First-principles data

orthorhombic Bi2MoO6 [Aea2, orthorhombic] / Meep, on r²SCAN with the gap of HSE06 / efficiency of one zone of a flat lens at a wavelength of 633 nm: 51 %